Simulation summary

Q: What does SevenNet-l3i5 (machine-learned potential) give for L12 AgCu3 (Pm-3m)?
A: The unit cell volume is 53.63 Å³, the number of atoms in the cell is 4 and the volume per atom is 13.41 Å³.